Calculated properties

Task: estimate the DFT-r2SCAN result for Al2CdS3Se (P1) (for T = 600 K).
Answer: cubic force at classical thermal amplitudes (% of harmonic) 25, four-phonon scattering as a percentage of all scattering of heat-carrying phonons 15 and coherences' conductivity κ_C as a percentage of total lattice thermal conductivity 4

Q: What does GFN1-xTB (tight binding) give for β-N4Si3 (P63/m)?
A: The min. optical phonon freq. at Γ (imag. as negative) is 146.0 cm-1.

Q: What does DFT-r2SCAN give for CuSe2 (C2/m)?
A: The color coordinate L* is 64, the CIELAB a* is 2, the color parameter b* is -1 and the C* is 2.

Task: estimate the DFT-r2SCAN result for CaMg13 (Fm-3c).
Answer: ⟨q_Bader⟩(Ca) 1.41 e

Q: What does DFT-r2SCAN give for O11Te3Th2 (P21/c)?
A: The electron band mass is 1.90 m_e.

Task: estimate the DFT-HSE06 result for La2NdPd4Y (Cm).
Answer: computed bandgap 0.00 eV

Task: estimate the r²SCAN+rVV10 result for ordered Sb2Se2.25S0.75 (P-1).
Answer: ΔE_hull 3 meV per atom, cohesive energy of the solid 3.09 eV/atom, calculated density 5.44 g/cc and ΔE_f with SOC -0.285 eV/atom

Task: estimate the r²SCAN+U shifted to the HSE06 gap result for AcAsO6V (P312).
Answer: n(E ⊥ c) at 589 nm 2.06 and real part of the refractive index for E ∥ c at 589 nm 1.99

Q: What does r²SCAN with HSE06 band edges give for Mg vacancy in Mg3HgS4 (P-43m) (remark: further charges may be stable)?
A: The photoluminescence linewidth at 300 K for recombination of a conduction-band electron with the defect in charge state -1 is 0.47 eV.

Task: estimate the r²SCAN+rVV10 result for a-Ge16S50Te34 (remark: a learned potential made the glass; its conductivities tend to be high).
Answer: minimum thermal conductivity at 300 K (Cahill-Pohl model) 0.28 W/(m K), high-temperature k_min from the Cahill model 0.29 W/(m K), longitudinal sound velocity 2.40 km/s and S-wave velocity 1.30 km/s

Q: What does DFT-r2SCAN give for CP3Sc8Te4 (R-3m)?
A: The reflectance at 450 nm is 36 %, the reflectance at 550 nm is 34 %, the reflectance at 633 nm is 34 % and the reflectance at 650 nm is 34 %.

Q: What does r²SCAN+rVV10 with HSE06 band edges give for Fm-3m CeO2(110) on R-3c LaAlO3(10-14)?
A: The valence band step from LaAlO3 to CeO2 is -0.0783 eV and the conduction band step from LaAlO3 to CeO2 is -1.84 eV.

Task: estimate the DFT-HSE06 result for the GeO6SrW (0001) surface (P312) (terminated by half a plane of Sr, with 3 O beneath, from the bulk band edges).
Answer: conduction band minimum below the vacuum level 1.55 eV

Q: What does r²SCAN + spin-orbit coupling give for C12H8F2N2 (P21/c)?
A: The magnitude of the valence-band spin splitting is 0.00 meV, the coefficient α of the SOC-induced valence-band spin splitting is 0.00 eV Å, the spin-orbit-induced spin splitting in the conduction band is 0.00 meV and the spin-splitting coefficient α_CB is 0.00 eV Å.

Q: What does DFT-HSE06 give for CoF6Zn2 (R3)?
A: The magnitude of the largest Co magnetic moment within atomic spheres is 2.64 μB.

Task: estimate the DFT-r2SCAN result for Bi6CsHf15N12 (P-31m).
Answer: enthalpy of formation -1.36 eV/atom

Q: What does DFT-PBEsol give for Pd substituting for Rh in Fe4RhNi3 (Pmma) (1 in 4)?
A: The substitution energy is -0.01 eV.

Task: estimate the DFT-HSE06 result for GaKRb2Sb2 (Ibam).
Answer: computed direct gap E_g^dir 1.39 eV, computed E_g (with SOC) 1.21 eV and computed minimum direct band gap with spin-orbit coupling 1.21 eV

Q: What does r²SCAN + spin-orbit coupling give for HfN2SeTh (P21/m)?
A: The band gap E_g including spin-orbit coupling (r2SCAN) is 2.54 eV.

Task: estimate the DFT-r2SCAN result for CaCs3F9Sn2 (P-3m1).
Answer: enthalpy of formation -2.96 eV/atom

Q: What does DFT-r2SCAN give for CaO6Si2Zn clinopyroxene?
A: The net magnetic moment μ is 0.00 μB/atom.

Task: estimate the DFT-r2SCAN result for Ba3Ge4In4 (Immm).
Answer: V/N 28.8 Å3/atom

Q: What does DFT-r2SCAN give for a Co3Ni electrode on a-ZrO2 (remark: a learned potential made the glass)?
A: The separated-electrode WF is 4.361 eV and the unrelaxed W_sep is 1.993 J/m².

Task: estimate the DFT-r2SCAN result for Ca2Zn17 (R-3m).
Answer: V/N 15.8 Å3/atom